Simulation summary

[HSE06 + spin-orbit coupling] monoclinic YK3F6 in P2_1/c, #14, holes (remark: The holes are so heavy that they may hop rather than move in bands, which the calculation assumes): S at carrier concentration 1e+18 cm⁻³ and T = 300 K = 809 uV/K, S at carrier concentration 1e+19 cm⁻³ and T = 300 K = 611 uV/K, S at carrier concentration 1e+20 cm⁻³ and T = 300 K = 412 uV/K, S at carrier concentration 1e+21 cm⁻³ and T = 300 K = 211 uV/K
[DFT-LDA] Ba3OS2 in P-3m1, P-3m1 order with 17% unlike pairs (remark: doubtful: it includes the strain energy of another functional's geometry): E_form = -2.35 eV atom⁻¹